Compound & Space group & Theory & Result \\
\hline
LaRbO$_2$ & R$\bar{3}$m & PET-OMAD-S (machine-learned potential) & cell volume V (hexagonal axes, 12 atoms) 230.5 Å³ \\
NiGeO$_3$ & R$\bar{3}$ & DFT (PBEsol) & cell volume V (hexagonal axes, Z = 6) 287.2 Å³ \\
Fe$_2$PO$_4$Cl & C2/c & r²SCAN+U & cell volume V 876.2 Å³; number of atoms in the cell 64 \\
YPd4Au3 & Pmma & DFT (r2SCAN) & cell volume V 273.6 Å³; number of atoms in the cell 16 \\